compound & space group & case & functional & remark & result \\
\hline
MgGa$_4$Al$_3$ & Pmma, no. 51 & - & DFT-r2SCAN & - & C$_{abs}$/V of a small sphere in water (400–700 nm) 2.2 μm²/μm³; C$_{abs}$/V of a small sphere in water (700–1350 nm) 0.65 μm²/μm³ \\
Nb2Fe3Co & P63/mmc & - & DFT-r2SCAN & - & elastic stiffness constant C$_{11}$ 260 GPa; elastic stiffness constant C$_{12}$ 105 GPa; elastic stiffness constant C$_{13}$ 96.2 GPa; elastic stiffness constant C$_{33}$ 324 GPa; elastic stiffness constant C$_{44}$ 72.9 GPa \\
Ba$_3$Pt$_3$Zn & Cmcm, no. 63 & - & DFT-r2SCAN & - & DOS(E$_F$) 0.55 per eV per atom \\
YZrRhIr & P4mm, no. 99 & - & DFT-r2SCAN & - & ρλ product along the least favorable axis 10.9 ×10⁻¹⁶ Ω m² \\
MgZrSb$_2$ & P$\bar{3}$m1, no. 164 & - & r²SCAN+rVV10 & - & Mg-site V$_{zz}$ -0.83 ×10²¹ V/m²; EFG asymmetry parameter η at the Mg site 0.00; absolute value of the nuclear quadrupole coupling constant of magnesium 4.00 MHz; highest NQR transition frequency for Mg 1.20 MHz; Zr-site V$_{zz}$ -4.34 ×10²¹ V/m²; EFG asymmetry parameter η at the Zr site 0.00 \\
Ca$_8$N$_4$S & F$\bar{4}$3m, no. 216 & - & DFT-r2SCAN & - & vib. free energy (50 K) 45 meV per atom; vib. free energy (100 K) 43 meV per atom; vib. free energy (200 K) 31 meV per atom; vib. free energy (298 K) 9 meV per atom; vib. free energy (600 K) -98 meV per atom; vib. free energy (1000 K) -298 meV per atom \\
RhCu$_3$Ga$_3$ & P6$_3$/m, no. 176 & (0001)-oriented surface, 8.2 Å thick & PET-MAD-S 1.6 (machine-learned potential) & - & surface energy γ 1.19 J m⁻² \\
chalcopyrite magnesium silicon arsenide & - & magnesium vacancy, under the most favorable growth conditions for the defect & r²SCAN with HSE06 band edges & - & formation energy ΔE$_f$ with the Fermi level at the center of the bandgap 1.68 eV \\
BiAlTeO$_6$ & P312, no. 149 & - & DFT-r2SCAN & signs depend on the cell's orientation & Pockels tensor component r$_{22}$ 2.22 pm/V; Pockels tensor component r$_{41}$ -0.80 pm/V \\
La$_3$ZrAl$_8$ & R3m, no. 160 & - & DFT-r2SCAN & - & elastic stiffness constant C$_{11}$ 145 GPa; elastic stiffness constant C$_{12}$ 42.3 GPa; elastic stiffness constant C$_{13}$ 50.3 GPa; elastic stiffness constant C$_{33}$ 134 GPa; elastic stiffness constant C$_{44}$ 61.0 GPa; elastic stiffness constant C$_{14}$ 8.9 GPa \\
inverse perovskite Ti$_3$InN & - & +1.2% (111) biaxial strain & DFT-HSE06 & - & calculated VBM–CBM gap 0.00 eV \\
Ni8RhTe8 & Fm-3m & - & DFT-r2SCAN & - & Drude plasma energy ħΩ_p 2.91 eV; rms electron group velocity at E$_F$ 2.85 ×10⁵ m/s; figure of merit ρ$_{0λ}$ 18.7 ×10⁻¹⁶ Ω m² \\